Computed values

r2SCAN+rVV10 run on cubic Cs2PbCdBr6 (No. 225) finished: energy above the convex hull = 22 meV per atom, atomisation energy per atom = 2.96 eV per atom, theoretical density = 4.82 g/cm^3, energy of formation including the spin-orbit interaction = -1.443 eV per atom
r2SCAN+rVV10 run on monoclinic InCrS3 (No. 11) finished: energy above the convex hull = 71 meV per atom, atomisation energy per atom = 3.97 eV per atom, theoretical density = 4.35 g/cm^3
r2SCAN run on Na4CrO5 (I4) finished: energy above the convex hull = 34 meV per atom, atomisation energy per atom = 4.02 eV per atom, theoretical density = 3.13 g/cm^3
r2SCAN+rVV10 run on rhombohedral Bi2GeSe4 (No. 166) finished: energy above the convex hull = 27 meV per atom, atomisation energy per atom = 3.21 eV per atom, theoretical density = 7.08 g/cm^3, energy of formation including the spin-orbit interaction = -0.284 eV per atom
r2SCAN+rVV10 run on Ag2TcBr4F2 (P-1) finished: energy above the convex hull = 21 meV per atom, atomisation energy per atom = 3.30 eV per atom, theoretical density = 5.70 g/cm^3
r2SCAN run on rhombohedral Mn2InCr3Se8 (No. 166) finished: energy above the convex hull = 19 meV per atom, atomisation energy per atom = 3.67 eV per atom, theoretical density = 5.32 g/cm^3
r2SCAN+rVV10 run on triclinic C15H14O2 (No. 2) finished: energy above the convex hull = 152 meV per atom, atomisation energy per atom = 5.13 eV per atom, theoretical density = 1.37 g/cm^3
r2SCAN+rVV10 run on rhombohedral Na4UPu3Se8 (No. 166) finished: energy above the convex hull = 0.0 meV per atom, atomisation energy per atom = 4.43 eV per atom, theoretical density = 6.65 g/cm^3, energy of formation including the spin-orbit interaction = -1.700 eV per atom
r2SCAN+U run on orthorhombic V2O3 (No. 61) finished: energy above the convex hull = 25 meV per atom, theoretical density = 4.98 g/cm^3 [lab value: V2O3 (corundum, R-3c): density 4.87 g/cm³ (given as specific gravity)]
r2SCAN+rVV10 run on PdPoBr2 (P21/m) finished: energy above the convex hull = 0.0 meV per atom, atomisation energy per atom = 2.92 eV per atom, theoretical density = 7.27 g/cm^3, energy of formation including the spin-orbit interaction = -0.413 eV per atom
r2SCAN+rVV10 run on triclinic C14H11AgN6O3 (No. 2) finished: energy above the convex hull = 320 meV per atom, atomisation energy per atom = 5.03 eV per atom, theoretical density = 2.05 g/cm^3
r2SCAN+rVV10 run on tetragonal K2CuAuBr6 (No. 139) finished: energy above the convex hull = 22 meV per atom, atomisation energy per atom = 2.84 eV per atom, theoretical density = 4.59 g/cm^3, energy of formation including the spin-orbit interaction = -0.968 eV per atom
r2SCAN+rVV10 run on C13H12ClN3O3S (P-1) finished: energy above the convex hull = 262 meV per atom, atomisation energy per atom = 4.93 eV per atom, theoretical density = 1.64 g/cm^3
r2SCAN+rVV10 run on orthorhombic Ba5As4 (No. 64) finished: energy above the convex hull = 0.0 meV per atom, atomisation energy per atom = 3.97 eV per atom, theoretical density = 5.28 g/cm^3
r2SCAN run on tetragonal Fr2GaF5 (No. 123) finished: energy above the convex hull = 0.0 meV per atom, theoretical density = 5.55 g/cm^3, energy of formation including the spin-orbit interaction = -3.002 eV per atom
r2SCAN run on tetragonal CaO2 (No. 139) finished: energy above the convex hull = 80 meV per atom, atomisation energy per atom = 4.67 eV per atom, theoretical density = 3.33 g/cm^3 [lab value: density 3.23 g/cm³]